First-principles data

crystal, symmetry, method, remark, result
Al3As2Sb, No. 44, DFT-HSE06, -, computed bandgap 1.83 eV
Heusler Cu2InSc, -, DFT-PBEsol, -, average DOS within approximately ±0.2 eV of the Fermi level 0.362 states/eV per atom; average v_F 6.084 10⁵ m/s; G_H 51.47 GPa; Young's modulus E in the Hill approximation 133.8 GPa; elastic modulus C11 146.9 GPa; elastic modulus C12 93.55 GPa
AlNbNiRu, No. 99, DFT-PBEsol, -, lowest ω_opt(Γ) (< 0 if imaginary) 145.0 cm-1
H4NbTi, No. 123, DFT (LDA), doubtful: it includes the strain energy of another functional's geometry, mixing enthalpy with respect to Fm-3m TiH2 and Fm-3m NbH2 -1.323 meV/atom